| compound | symmetry | case | theory | remark | result |
|---|---|---|---|---|---|
| Bi4Ti3O12 (bismuth titanium oxide) | Pc | hole carriers | r2SCAN + SOC | The holes are so heavy that they may hop rather than move in bands, which the calculation assumes | largest ratio of power factor to scattering time at 300 K 7.0 ×10¹⁰ W/(m K² s); largest ratio of power factor to scattering time at 600 K 8.7 ×10¹⁰ W/(m K² s); largest ratio of power factor to scattering time at 900 K 10 ×10¹⁰ W/(m K² s) |
| Ba-Sr-Bi compound BaSr2Bi2 | P-3m1 | conduction electrons | r2SCAN + SOC | The undoped crystal's own electrons and holes change the coefficient by 10 μV/K or more up to 10¹⁸ per cm³ at 900 K, and the second set's often at heavier doping and lower temperature too. Those values hang on the gap, and on giving electrons and holes the same relaxation time. r2SCAN usually makes a gap too narrow. HSE06 gives these bands a gap of 1.01 eV | largest ratio of power factor to scattering time at 300 K 11 ×10¹⁰ W/(m K² s); largest ratio of power factor to scattering time at 600 K 31 ×10¹⁰ W/(m K² s); largest ratio of power factor to scattering time at 900 K 46 ×10¹⁰ W/(m K² s) |
| ordered Mg0.5Hg0.5Se0.5S0.5 | R3m | hole carriers | HSE06 + SOC | - | largest ratio of power factor to scattering time at 300 K 5.3 ×10¹⁰ W/(m K² s); largest ratio of power factor to scattering time at 600 K 17 ×10¹⁰ W/(m K² s); largest ratio of power factor to scattering time at 900 K 32 ×10¹⁰ W/(m K² s) |
| Ge8Te7Se | R3m | holes | r2SCAN + SOC | The undoped crystal's own electrons and holes change the coefficient by 10 μV/K or more up to 10¹⁸ per cm³ at 600 K and up to 10¹⁹ at 900 K, and the second set's often at heavier doping and lower temperature too. Those values hang on the gap, and on giving electrons and holes the same relaxation time. r2SCAN usually makes a gap too narrow. HSE06 gives these bands a gap of 0.52 eV | largest ratio of power factor to scattering time at 300 K 20 ×10¹⁰ W/(m K² s); largest ratio of power factor to scattering time at 600 K 53 ×10¹⁰ W/(m K² s); largest ratio of power factor to scattering time at 900 K 81 ×10¹⁰ W/(m K² s) |
| BaAuSeF | Cmme | conduction electrons | r2SCAN + SOC | - | largest ratio of power factor to scattering time at 300 K 5.8 ×10¹⁰ W/(m K² s); largest ratio of power factor to scattering time at 600 K 18 ×10¹⁰ W/(m K² s); largest ratio of power factor to scattering time at 900 K 31 ×10¹⁰ W/(m K² s) |
| Hg2BeTe3 (mercury beryllium telluride) | Cmc2_1 | hole carriers | r2SCAN + SOC | The undoped crystal's own electrons and holes change the coefficient by 10 μV/K or more up to 10¹⁸ per cm³ at 900 K, and the second set's often at heavier doping and lower temperature too. Those values hang on the gap, and on giving electrons and holes the same relaxation time. r2SCAN usually makes a gap too narrow. HSE06 gives these bands a gap of 0.93 eV | largest ratio of power factor to scattering time at 300 K 3.7 ×10¹⁰ W/(m K² s); largest ratio of power factor to scattering time at 600 K 12 ×10¹⁰ W/(m K² s); largest ratio of power factor to scattering time at 900 K 21 ×10¹⁰ W/(m K² s) |
| Ba2LaTaO6 | P21/c | electrons | HSE06 + SOC | - | maximum PF/τ at 300 K with a Seebeck coefficient of at least 100 μV/K in magnitude 13 ×10¹⁰ W/(m K² s) |
| La4Te3S4 | C2/m | conduction electrons | HSE06 + SOC | - | largest ratio of power factor to scattering time at 300 K 35 ×10¹⁰ W/(m K² s); largest ratio of power factor to scattering time at 600 K 56 ×10¹⁰ W/(m K² s); largest ratio of power factor to scattering time at 900 K 67 ×10¹⁰ W/(m K² s) |
| KCu2NbS4 (potassium copper niobium sulfide) | Ama2 | hole carriers | r2SCAN + SOC | - | largest ratio of power factor to scattering time at 300 K 14 ×10¹⁰ W/(m K² s); largest ratio of power factor to scattering time at 600 K 26 ×10¹⁰ W/(m K² s); largest ratio of power factor to scattering time at 900 K 31 ×10¹⁰ W/(m K² s) |
| AsO2 | Pnma | holes | r2SCAN + SOC | - | largest ratio of power factor to scattering time at 300 K 16 ×10¹⁰ W/(m K² s); largest ratio of power factor to scattering time at 600 K 21 ×10¹⁰ W/(m K² s); largest ratio of power factor to scattering time at 900 K 21 ×10¹⁰ W/(m K² s) |
| Sr2SnSbP | P2_1/m | conduction electrons | HSE06 + SOC | - | maximum PF/τ at 300 K with a Seebeck coefficient of at least 100 μV/K in magnitude 3.0 ×10¹⁰ W/(m K² s); maximum PF/τ at 600 K with a Seebeck coefficient of at least 100 μV/K in magnitude 10 ×10¹⁰ W/(m K² s) |
| Bi2OSe2 | Cmc21 | electrons | HSE06 + SOC | - | largest ratio of power factor to scattering time at 300 K 2.6 ×10¹⁰ W/(m K² s); largest ratio of power factor to scattering time at 600 K 13 ×10¹⁰ W/(m K² s); largest ratio of power factor to scattering time at 900 K 26 ×10¹⁰ W/(m K² s) |
| ordered SrSe0.8S0.2 | I4/mmm | conduction electrons | HSE06 + SOC | - | largest ratio of power factor to scattering time at 300 K 10 ×10¹⁰ W/(m K² s); largest ratio of power factor to scattering time at 600 K 27 ×10¹⁰ W/(m K² s); largest ratio of power factor to scattering time at 900 K 50 ×10¹⁰ W/(m K² s) |
| Ba2LaBiO6 (barium lanthanum bismuth oxide) | C2/m | conduction electrons | r2SCAN + SOC | - | largest ratio of power factor to scattering time at 300 K 6.1 ×10¹⁰ W/(m K² s); largest ratio of power factor to scattering time at 600 K 19 ×10¹⁰ W/(m K² s); largest ratio of power factor to scattering time at 900 K 33 ×10¹⁰ W/(m K² s) |
| BaYAgSe2S | Cmcm | hole carriers | r2SCAN + SOC | - | largest ratio of power factor to scattering time at 300 K 4.7 ×10¹⁰ W/(m K² s); largest ratio of power factor to scattering time at 600 K 17 ×10¹⁰ W/(m K² s); largest ratio of power factor to scattering time at 900 K 31 ×10¹⁰ W/(m K² s) |
| ordered Sr0.5Ca0.5S3 | C2 | hole carriers | HSE06 + SOC | - | largest ratio of power factor to scattering time at 300 K 3.6 ×10¹⁰ W/(m K² s); largest ratio of power factor to scattering time at 600 K 9.8 ×10¹⁰ W/(m K² s); largest ratio of power factor to scattering time at 900 K 17 ×10¹⁰ W/(m K² s) |
| ordered SnSe0.5S1.5 | Cm | hole carriers | HSE06 + SOC | - | largest ratio of power factor to scattering time at 300 K 19 ×10¹⁰ W/(m K² s); largest ratio of power factor to scattering time at 600 K 34 ×10¹⁰ W/(m K² s); largest ratio of power factor to scattering time at 900 K 50 ×10¹⁰ W/(m K² s) |
| ZnMo2O7 (zinc molybdenum oxide) | P2_1 | hole carriers | HSE06 + SOC | The holes are so heavy that they may hop rather than move in bands, which the calculation assumes | largest ratio of power factor to scattering time at 300 K 7.4 ×10¹⁰ W/(m K² s); largest ratio of power factor to scattering time at 600 K 6.9 ×10¹⁰ W/(m K² s); largest ratio of power factor to scattering time at 900 K 6.1 ×10¹⁰ W/(m K² s) |
| GaTe | R3m | electrons | r2SCAN + SOC | The undoped crystal's own electrons and holes change the coefficient by 10 μV/K or more up to 10¹⁸ per cm³ at 600 K and up to 10¹⁹ at 900 K, and the second set's often at heavier doping and lower temperature too. Those values hang on the gap, and on giving electrons and holes the same relaxation time. r2SCAN usually makes a gap too narrow. HSE06 gives these bands a gap of 0.87 eV | largest ratio of power factor to scattering time at 300 K 7.8 ×10¹⁰ W/(m K² s); largest ratio of power factor to scattering time at 600 K 22 ×10¹⁰ W/(m K² s); largest ratio of power factor to scattering time at 900 K 44 ×10¹⁰ W/(m K² s) |
| Li6TeO6 | R-3 | electrons | HSE06 + SOC | - | largest ratio of power factor to scattering time at 300 K 3.1 ×10¹⁰ W/(m K² s); largest ratio of power factor to scattering time at 600 K 8.7 ×10¹⁰ W/(m K² s); largest ratio of power factor to scattering time at 900 K 15 ×10¹⁰ W/(m K² s) |
| Ag2MgSiTe4 | I-42m | hole carriers | HSE06 + SOC | - | maximum PF/τ at 300 K with a Seebeck coefficient of at least 100 μV/K in magnitude 5.4 ×10¹⁰ W/(m K² s); maximum PF/τ at 600 K with a Seebeck coefficient of at least 100 μV/K in magnitude 26 ×10¹⁰ W/(m K² s) |
| B1 SrS | - | conduction electrons | r2SCAN + SOC | - | largest ratio of power factor to scattering time at 300 K 10 ×10¹⁰ W/(m K² s); largest ratio of power factor to scattering time at 600 K 29 ×10¹⁰ W/(m K² s); largest ratio of power factor to scattering time at 900 K 52 ×10¹⁰ W/(m K² s) |
| In2GeTe | I-42d | hole carriers | HSE06 + SOC | - | maximum PF/τ at 300 K with a Seebeck coefficient of at least 100 μV/K in magnitude 5.4 ×10¹⁰ W/(m K² s); maximum PF/τ at 600 K with a Seebeck coefficient of at least 100 μV/K in magnitude 20 ×10¹⁰ W/(m K² s) |
| Zn2GeSiAs4 | I-42m | electrons | HSE06 + SOC | - | maximum PF/τ at 600 K with a Seebeck coefficient of at least 100 μV/K in magnitude 12 ×10¹⁰ W/(m K² s); maximum PF/τ at 900 K with a Seebeck coefficient of at least 100 μV/K in magnitude 25 ×10¹⁰ W/(m K² s) |
| 3R-ZrCl2 | - | conduction electrons | HSE06 + SOC | - | largest ratio of power factor to scattering time at 300 K 21 ×10¹⁰ W/(m K² s); largest ratio of power factor to scattering time at 600 K 47 ×10¹⁰ W/(m K² s); largest ratio of power factor to scattering time at 900 K 70 ×10¹⁰ W/(m K² s) |
| BaHfF6 (barium hafnium fluoride) | Cmme | hole carriers | r2SCAN + SOC | - | largest ratio of power factor to scattering time at 300 K 12 ×10¹⁰ W/(m K² s); largest ratio of power factor to scattering time at 600 K 19 ×10¹⁰ W/(m K² s); largest ratio of power factor to scattering time at 900 K 20 ×10¹⁰ W/(m K² s) |
| Zr2NiAs2 (zirconium nickel arsenide) | P6_3/mmc | conduction electrons | HSE06 + SOC | - | largest ratio of power factor to scattering time at 600 K 18 ×10¹⁰ W/(m K² s); largest ratio of power factor to scattering time at 900 K 32 ×10¹⁰ W/(m K² s) |
| Sb2TeSe2 | R-3m | conduction electrons | HSE06 + SOC | - | largest ratio of power factor to scattering time at 300 K 20 ×10¹⁰ W/(m K² s); largest ratio of power factor to scattering time at 600 K 46 ×10¹⁰ W/(m K² s); largest ratio of power factor to scattering time at 900 K 75 ×10¹⁰ W/(m K² s) |
| Janus SnSeS | P3m1 | electrons | r2SCAN + SOC | The undoped crystal's own electrons and holes change the coefficient by 10 μV/K or more up to 10¹⁸ per cm³ at 900 K, and the second set's often at heavier doping and lower temperature too. Those values hang on the gap, and on giving electrons and holes the same relaxation time. r2SCAN usually makes a gap too narrow. HSE06 gives these bands a gap of 1.48 eV | largest ratio of power factor to scattering time at 300 K 19 ×10¹⁰ W/(m K² s); largest ratio of power factor to scattering time at 600 K 46 ×10¹⁰ W/(m K² s); largest ratio of power factor to scattering time at 900 K 74 ×10¹⁰ W/(m K² s) |
| BaLaAuSeS2 | Cmcm | conduction electrons | HSE06 + SOC | - | largest ratio of power factor to scattering time at 300 K 6.2 ×10¹⁰ W/(m K² s); largest ratio of power factor to scattering time at 600 K 20 ×10¹⁰ W/(m K² s); largest ratio of power factor to scattering time at 900 K 34 ×10¹⁰ W/(m K² s) |
| BaGe (barium germanide) | Cmcm | hole carriers | HSE06 + SOC | - | largest ratio of power factor to scattering time at 300 K 0.50 ×10¹⁰ W/(m K² s); largest ratio of power factor to scattering time at 600 K 1.7 ×10¹⁰ W/(m K² s); largest ratio of power factor to scattering time at 900 K 1.9 ×10¹⁰ W/(m K² s) |
| Sb(SeO3)F | P21/m | holes | r2SCAN + SOC | - | largest ratio of power factor to scattering time at 300 K 25 ×10¹⁰ W/(m K² s); largest ratio of power factor to scattering time at 600 K 56 ×10¹⁰ W/(m K² s); largest ratio of power factor to scattering time at 900 K 71 ×10¹⁰ W/(m K² s) |